Formula	Space group	Method	Result
CsLaS<sub>2</sub>	R-3m	r²SCAN+rVV10	mean phonon frequency (Cs) 61 cm-1; mean phonon frequency (La) 111 cm-1; mean phonon frequency (S) 193 cm-1
Ho<sub>3</sub>Cu<sub>3</sub>Sb<sub>4</sub>	I-43d	DFT (r2SCAN)	mean phonon frequency (Ho) 91 cm-1; mean phonon frequency (Cu) 158 cm-1; mean phonon frequency (Sb) 127 cm-1
HoNiBi	F-43m	DFT (r2SCAN)	mean phonon frequency (Ho) 111 cm-1; mean phonon frequency (Ni) 156 cm-1; mean phonon frequency (Bi) 102 cm-1
MgMnTe<sub>2</sub>	P-4m2	r²SCAN+rVV10	mean phonon frequency (Mg) 229 cm-1; mean phonon frequency (Mn) 155 cm-1; mean phonon frequency (Te) 96 cm-1